Ti6NbRh5 (Immm, orthorhombic) was studied in DFT (r2SCAN), where its unit cell volume equals 359.5 Å³ and its number of atoms in the cell equals 24.

Rb3Mg2Cl7 (I4/mmm, tetragonal) was studied in r²SCAN+rVV10, where its unit cell volume equals 639.6 Å³, its number of formula units Z equals 2 and its volume per atom equals 26.65 Å³.

SrYScTe4 (P2/m, monoclinic) was studied in r²SCAN+rVV10, where its unit cell volume equals 239.5 Å³ and its number of formula units Z equals 1.

Within DFT (r2SCAN), LiLaSiO4 (P21/c) is found to have a unit cell volume of 346.4 Å³ and a number of atoms in the cell of 28.

SrMg3La2 (P4/mmm, tetragonal) was studied in DFT (r2SCAN), where its unit cell volume (6 atoms) equals 199.4 Å³ and its volume per atom equals 33.23 Å³.

HoCu3Br6 (R3, rhombohedral) was studied in DFT (r2SCAN), where its unit cell volume (hexagonal axes, Z = 3) equals 850.8 Å³ and its volume per atom equals 28.36 Å³.

Within DFT (LDA), zircon-type hafnium silicate is found to have a unit cell volume (Z = 4) of 251.5 Å³.

Tl2YInCl6 (R3, rhombohedral) was studied in r²SCAN+rVV10, where its unit cell volume (hexagonal axes, 30 atoms) equals 911.7 Å³.

K2NiCl5 (I4mm, tetragonal) was studied in DFT (LDA), where its unit cell volume (16 atoms) equals 382.6 Å³.

Within DFT (r2SCAN), C15 CaAl2 (Fd-3m) is found to have a unit cell volume (24 atoms) of 507.9 Å³.

Within DFT (r2SCAN), Ir3O5 (Pmn21, orthorhombic) is found to have a unit cell volume (80 atoms) of 869.6 Å³.

BaSi7P10 (P1, triclinic) was studied in DFT (r2SCAN), where its unit cell volume (18 atoms) equals 371.5 Å³.